DFT results

Pb₁₁Ta₅O₂₆ [C2/m], start: PBEsol by G₀W₀@PBEsol => G0W0 quasiparticle weight at the Fermi level (PBEsol starting point) 0.67, occupied band width W_occ (G0W0 starting from PBEsol) 0.67 eV